Within PET-MAD-S 1.6 (machine-learned potential), Al2PAs (Ima2) is found to have a cell volume of 694.4 Å³, a number of formula units Z of 8 and a volume per atom of 21.70 Å³.
Within rev-vdW-DF2, SnSiC2 (Pmm2) is found to have a cell volume (4 atoms) of 59.95 Å³.
Sr6S5Se (C2/m) was studied in r2SCAN, where its cell volume equals 676.3 Å³, its number of formula units Z equals 2 and its volume per atom equals 28.18 Å³.
Within B3LYP, 1T-CrTe2 (P-3m1) is found to have a cell volume (Z = 1) of 88.32 Å³.
Within PBE, A15 Nb3Al (Pm-3n) is found to have a cell volume (Z = 2) of 140.1 Å³ and a volume per atom of 17.52 Å³.
Within Stillinger-Weber (force field), hawleyite (CdS) is found to have a cell volume of 198.7 Å³ and a number of atoms in the cell of 8.
Within rVV10, SnPbGe2Se2S2 (Pm) is found to have a cell volume of 204.5 Å³ and a number of formula units Z of 1.
Within HSE06, Cs3RbTeSSe4 (Cm) is found to have a cell volume of 791.1 Å³, a number of formula units Z of 2 and a volume per atom of 39.55 Å³.
Within PET-OMat-S (machine-learned potential), ZrIrCuIn (F-43m) is found to have a cell volume (16 atoms) of 276.1 Å³ and a volume per atom of 17.26 Å³.
Cd4ZnS4Te (Imm2) was studied in PET-OMAD-S (machine-learned potential), where its cell volume equals 504.3 Å³, its number of formula units Z equals 2 and its volume per atom equals 25.21 Å³.
Within HSE06, langasite-type Ba3Ga3TaSi2O14 is found to have a cell volume (23 atoms) of 328.9 Å³.
YAu4Ag2 (I4/mmm) was studied in PET-OMAD-S (machine-learned potential), where its cell volume equals 261.5 Å³, its number of formula units Z equals 2 and its volume per atom equals 18.68 Å³.
Within SevenNet-l3i5 (machine-learned potential), Hf6SiGe5 (C2) is found to have a cell volume (24 atoms) of 440.4 Å³.
TiSn2O4 (C2/m) was studied in r²SCAN+rVV10, where its cell volume (Z = 2) equals 214.3 Å³ and its volume per atom equals 15.31 Å³.
Within PBEsol, HfZnAl2 (P4/mmm) is found to have a cell volume (Z = 1) of 64.63 Å³.
Within r2SCAN, ZnNbF6 (P21) is found to have a cell volume (Z = 2) of 204.0 Å³.